Calculated properties

wurtzite aluminum nitride (biaxially strained by -2% in the (0001) plane) was studied in HSE, where its calculated VBM–CBM gap equals 5.86 eV. Experimentally, unstrained AlN (2H, P63mc) has a band gap of 6.2 eV (300 K).
RbIn₃S₄ (I422) was studied in HSE, where its calculated VBM–CBM gap equals 2.64 eV.
1T-tin disulfide was studied in GW (G0W0@PBE), where its calculated VBM–CBM gap equals 2.11 eV. When SnS2 (P-3m1) is measured, the band gap is 2.31 eV.
Within LAK, YNi₂P₂ (I4/mmm) is found to have a calculated VBM–CBM gap of 0.00 eV.